Calculated properties

Cr2AuSe4 [Fd-3m, cubic]
functional: DFT (PBEsol)
theoretical energy gap: 0.00 eV

La9Mg5Ni4 [P4/mmm, tetragonal]
functional: DFT (r2SCAN)
Re εr at 633 nm wavelength: -5.5
imaginary part of the dielectric function at 633 nm: 17

MgPd4Pt3 [C2/m]
functional: DFT (r2SCAN)
optical reflectivity R at 450 nm: 62 %
optical reflectivity R at 550 nm: 66 %
optical reflectivity R at 633 nm: 70 %
optical reflectivity R at 650 nm: 70 %

In3Ga4P6As [R3m, rhombohedral], +3% biaxial strain in the (0001) plane
functional: hybrid DFT (HSE06)
theoretical minimum direct energy gap: 1.137 eV
energy difference ΔE with respect to the unstrained lattice: 20.22 meV atom⁻¹
⟨σ∥⟩ (tension positive): 4.476 GPa

La6BiSe5 [C2/m]
functional: r2SCAN+rVV10
avg. Im ε_inter for λ from 800 to 2500 nm: 9.1

La2OsRu2Ni [C2/m, monoclinic]
functional: MACE-MPA-0 (machine-learned potential)
compression modulus: 144 GPa

rock salt LaAs, holes
functional: r2SCAN + SOC
remark: The undoped crystal's own electrons and holes change the coefficient by 10 μV/K or more up to 10¹⁹ per cm³ at 300 K, up to 10²⁰ at 600 K and up to 10²⁰ at 900 K, and the second set's often at heavier doping and lower temperature too. Those values, of which some even have their sign reversed, hang on the overlap, and on giving electrons and holes the same relaxation time. r2SCAN can close a real gap. HSE06 gives these bands no gap
S at carrier concentration 1e+18 cm⁻³ and T = 600 K: -56 μV K⁻¹
S at carrier concentration 1e+19 cm⁻³ and T = 600 K: -40 μV K⁻¹
S at carrier concentration 1e+20 cm⁻³ and T = 600 K: 94 μV K⁻¹
S at carrier concentration 1e+21 cm⁻³ and T = 600 K: 101 μV K⁻¹

Hf3Cu4Si2 [P-62m, hexagonal]
functional: DFT (r2SCAN)
volume per atom: 14.9 Å³/atom

Fr3CuAg2Bi2 [C2/m], C2/m order with 67% unlike pairs
functional: DFT (PBEsol)
volume per atom: 37.5 Å³/atom

lead hexaferrite (PbFe12O19)
functional: revPBE+D3
remark: D3 may have made this false
total magnetic moment per atom: 0.62 μB per atom
experiment: saturation moment per atom 0.581 μB (M-type hexaferrite)

non-crystalline zirconium titanium hafnium oxide (Zr0.55Ti0.25Hf0.2O2)
functional: r2SCAN+rVV10
remark: a learned potential made the glass
specific mass: 5.96 g cm⁻³

PbHgO3 [R-3, rhombohedral]
functional: hybrid DFT (HSE06)
theoretical energy gap: 0.07 eV

GaAs/AlAs on a (001) AlAs0.9375P0.0625 substrate
functional: HSE06 + SOC
conduction band offset of AlAs with respect to GaAs: 0.0854 eV
valence band offset of GaAs with respect to AlAs: 0.589 eV
theoretical band gap of GaAs: 1.30 eV
theoretical band gap of AlAs: 1.97 eV
experiment: the interface of GaAs with AlAs: conduction band offset 0.29 eV (AlAs's edge is the higher, 300 K), valence band offset 0.44 eV (in size, photoemission)

Fe8Si [I4/mmm, tetragonal]
functional: DFT (r2SCAN)
volume per atom: 11.7 Å³/atom

RbTlP [C2/m]
functional: DFT (PBEsol)
shear modulus (VRH average): 17.00 GPa
modulus of elasticity (Hill average): 41.82 GPa
Poisson's ratio from the Hill-averaged bulk and shear moduli: 0.230
polycrystalline P-wave velocity: 2.825 km s⁻¹
polycrystalline transverse sound velocity: 1.673 km s⁻¹
Debye characteristic temperature from elastic data: 179.1 K

CaTi2SnO6 [Pmn21, orthorhombic]
functional: hybrid DFT (HSE06)
theoretical smallest direct band-gap energy Eg,dir: 2.17 eV
volumetric mass density: 4.89 g cm⁻³
energy above the convex hull of competing phases: 111 meV atom⁻¹

BiSbAlS4Br [Cm, monoclinic], -2.4% biaxial strain in the (001) plane
functional: rVV10
volume per atom: 23.8 Å³/atom

ordered Mg0.5Cd0.5Te [I-42d, tetragonal], Te-on-Cd antisite defect (Te(Cd))
functional: r2SCAN+rVV10 with HSE06 band edges
remark: further charges may be stable
unpaired electron count at charge +2: 0.00
unpaired electron count at charge +1: 1
unpaired electron count at charge 0: 0.00
unpaired electron count at charge -2: 0.00

RbBa2Cr2F11 [I4/mmm, tetragonal]
functional: hybrid DFT (HSE06)
theoretical energy gap: 5.88 eV

ordered AlOI0.75Br0.25 [Cm, monoclinic]
functional: HSE06+D3(BJ)
volume per atom: 18.2 Å³/atom

SnIrSe [P21/c]
functional: r2SCAN+rVV10
formation energy from the elements: -0.47 eV/atom

NbAu [Cmme, orthorhombic]
functional: DFT (r2SCAN)
rigidity modulus: 31 GPa
Young's modulus of elasticity: 87 GPa

cubic SrZrO3(110) on a tetragonal CuGaS2(110) substrate
functional: r2SCAN+rVV10 with HSE06 band edges
valence band offset of SrZrO3 with respect to CuGaS2: -1.89 eV
conduction band offset of SrZrO3 with respect to CuGaS2: 0.771 eV

ecandrewsite (ZnTiO3), H at an interstitial site (H(i))
functional: DD-RSH-CAM
ZPL (h⁺ capture at q = 0): 4.49 eV
relaxation energy E_rel (hole capture, initial charge 0): 1.12 eV
average phonon energy ⟨ħω⟩ for hole trapping at a defect of charge 0: 81 meV
S (Huang–Rhys, lower bound) for h⁺ capture at q = 0: 14.0
classical hole capture barrier (q = 0): 2.53 eV
photoluminescence peak energy for radiative recombination of a valence-band hole with the defect in charge state 0: 3.37 eV

6H-SiC(000-1)–ZrNi2Ga interface
functional: DFT (r2SCAN)
interfacial energy: 1.44 J/m2

ZrTaSeTe3 [P3m1], +0.5% biaxial strain in the (0001) plane
functional: rVV10
volume per atom: 28.5 Å³/atom

SrPdPtBi2 [P21/m, monoclinic]
functional: r2SCAN+rVV10
rigidity modulus: 17.2 GPa
Young's modulus of elasticity: 48.1 GPa
transverse contraction ratio: 0.40
volumetric mass density: 10.7 g cm⁻³
bulk modulus (K): 79.2 GPa
universal anisotropic index: 0.46

Ta5Mn [C2/m, monoclinic]
functional: DFT (r2SCAN)
Im ε_inter at ħω = 0.5 eV: 70
Im ε_inter at ħω = 0.75 eV: 34
Im ε_inter at ħω = 1 eV: 28
Im ε_inter at ħω = 1.25 eV: 29
Im ε_inter at ħω = 1.5 eV: 27
Im ε_inter at ħω = 2 eV: 24

LaAlSn [P-6m2, hexagonal]
functional: DFT (r2SCAN)
Re εr at 633 nm wavelength: -1.8
imaginary part of the dielectric function at 633 nm: 14

HoTe3 [Cmcm]
functional: r2SCAN + SOC
remark: The undoped crystal's own electrons and holes change the coefficient by 10 μV/K or more up to 10²¹ per cm³ at 300 K, up to 10²¹ at 600 K and up to 10²¹ at 900 K, and the second set's often at heavier doping and lower temperature too. Those values, of which some even have their sign reversed, hang on the overlap, and on giving electrons and holes the same relaxation time. r2SCAN can close a real gap
thermopower S (undoped, c direction, 300 K): -4 μV K⁻¹
thermopower S (undoped, c direction, 600 K): -6 μV K⁻¹
thermopower S (undoped, c direction, 900 K): -9 μV K⁻¹

SnPbSi2O8 [P2/m]
functional: DFT (PBEsol)
lowest Γ-point phonon frequency excluding acoustic modes (imaginary reported as negative): 98.97 1/cm

PaTaC2 [Pnma, orthorhombic], (102)-oriented surface
functional: DFT (r2SCAN)
E_surf: 2.49 J/m2